1. Co6LaSi6 [#191]: r2SCAN volume-normalised absorption cross-section of a small spherical particle in water over 400–700 nm 13 μm²/μm³, volume-normalised absorption cross-section of a small spherical particle in water over 700–1350 nm 5.3 μm²/μm³
2. Ni5Zn2Al [I4/mmm]: r2SCAN volume-normalised absorption cross-section of a small spherical particle in water over 400–700 nm 23 μm²/μm³, volume-normalised absorption cross-section of a small spherical particle in water over 700–1350 nm 3.8 μm²/μm³
3. BaInSn4 [#216]: r2SCAN volume-normalised absorption cross-section of a small spherical particle in water over 400–700 nm 11 μm²/μm³, volume-normalised absorption cross-section of a small spherical particle in water over 700–1350 nm 2.2 μm²/μm³
4. Zr2MnRh [Fm-3m]: r2SCAN volume-normalised absorption cross-section of a small spherical particle in water over 400–700 nm 19 μm²/μm³, volume-normalised absorption cross-section of a small spherical particle in water over 700–1350 nm 4.8 μm²/μm³
5. MgNZr3 [#221]: r2SCAN volume-normalised absorption cross-section of a small spherical particle in water over 400–700 nm 15 μm²/μm³, volume-normalised absorption cross-section of a small spherical particle in water over 700–1350 nm 5.5 μm²/μm³
6. As4S3Sc8 [#12]: r2SCAN volume-normalised absorption cross-section of a small spherical particle in water over 400–700 nm 16 μm²/μm³, volume-normalised absorption cross-section of a small spherical particle in water over 700–1350 nm 14 μm²/μm³
7. Al3Cu2Hf3Rh [#189]: r2SCAN volume-normalised absorption cross-section of a small spherical particle in water over 400–700 nm 15 μm²/μm³, volume-normalised absorption cross-section of a small spherical particle in water over 700–1350 nm 6.0 μm²/μm³
8. IrSbY2 [#38]: r2SCAN volume-normalised absorption cross-section of a small spherical particle in water over 400–700 nm 14 μm²/μm³, volume-normalised absorption cross-section of a small spherical particle in water over 700–1350 nm 5.6 μm²/μm³
9. YPd5Ga [P4/mmm]: r2SCAN volume-normalised absorption cross-section of a small spherical particle in water over 400–700 nm 13 μm²/μm³, volume-normalised absorption cross-section of a small spherical particle in water over 700–1350 nm 6.3 μm²/μm³
10. BiC2Hf4In [#187]: r2SCAN volume-normalised absorption cross-section of a small spherical particle in water over 400–700 nm 18 μm²/μm³, volume-normalised absorption cross-section of a small spherical particle in water over 700–1350 nm 5.4 μm²/μm³
11. Ta3AsSe3 [P63/m]: r2SCAN volume-normalised absorption cross-section of a small spherical particle in water over 400–700 nm 15 μm²/μm³, volume-normalised absorption cross-section of a small spherical particle in water over 700–1350 nm 5.4 μm²/μm³
12. BNbS [#166]: r²SCAN+rVV10 volume-normalised absorption cross-section of a small spherical particle in water over 400–700 nm 11 μm²/μm³, volume-normalised absorption cross-section of a small spherical particle in water over 700–1350 nm 6.4 μm²/μm³
13. GeIr2Zn [#123]: r2SCAN volume-normalised absorption cross-section of a small spherical particle in water over 400–700 nm 14 μm²/μm³, volume-normalised absorption cross-section of a small spherical particle in water over 700–1350 nm 5.8 μm²/μm³
14. YAu2Al2 [P4/nmm]: r2SCAN volume-normalised absorption cross-section of a small spherical particle in water over 400–700 nm 23 μm²/μm³, volume-normalised absorption cross-section of a small spherical particle in water over 700–1350 nm 5.6 μm²/μm³
15. LaPd9Sn2 [P4/mmm]: r2SCAN volume-normalised absorption cross-section of a small spherical particle in water over 400–700 nm 15 μm²/μm³, volume-normalised absorption cross-section of a small spherical particle in water over 700–1350 nm 3.6 μm²/μm³
16. Pd3Pt4Sb [#139]: r2SCAN volume-normalised absorption cross-section of a small spherical particle in water over 400–700 nm 14 μm²/μm³, volume-normalised absorption cross-section of a small spherical particle in water over 700–1350 nm 3.0 μm²/μm³
17. CuGe3Sr2 [#69]: r2SCAN volume-normalised absorption cross-section of a small spherical particle in water over 400–700 nm 11 μm²/μm³, volume-normalised absorption cross-section of a small spherical particle in water over 700–1350 nm 5.4 μm²/μm³
18. Au3InSn2 [#139]: r2SCAN volume-normalised absorption cross-section of a small spherical particle in water over 400–700 nm 6.3 μm²/μm³, volume-normalised absorption cross-section of a small spherical particle in water over 700–1350 nm 1.8 μm²/μm³
19. GeMgZr [#62]: r2SCAN volume-normalised absorption cross-section of a small spherical particle in water over 400–700 nm 12 μm²/μm³, volume-normalised absorption cross-section of a small spherical particle in water over 700–1350 nm 5.1 μm²/μm³
20. Ru4Al13 [C2/m]: r2SCAN volume-normalised absorption cross-section of a small spherical particle in water over 400–700 nm 9.3 μm²/μm³, volume-normalised absorption cross-section of a small spherical particle in water over 700–1350 nm 6.5 μm²/μm³
21. Sc2Te4Zn spinel: r²SCAN+rVV10 volume-normalised absorption cross-section of a small spherical particle in water over 400–700 nm 11 μm²/μm³, volume-normalised absorption cross-section of a small spherical particle in water over 700–1350 nm 0.76 μm²/μm³
22. Ta5Ge3B [P63/mcm]: r2SCAN volume-normalised absorption cross-section of a small spherical particle in water over 400–700 nm 13 μm²/μm³, volume-normalised absorption cross-section of a small spherical particle in water over 700–1350 nm 4.6 μm²/μm³
23. Ni2PdCu [P4/mmm]: r2SCAN volume-normalised absorption cross-section of a small spherical particle in water over 400–700 nm 18 μm²/μm³, volume-normalised absorption cross-section of a small spherical particle in water over 700–1350 nm 3.8 μm²/μm³
24. FeRu5Ti6 [#71]: r2SCAN volume-normalised absorption cross-section of a small spherical particle in water over 400–700 nm 6.5 μm²/μm³, volume-normalised absorption cross-section of a small spherical particle in water over 700–1350 nm 2.6 μm²/μm³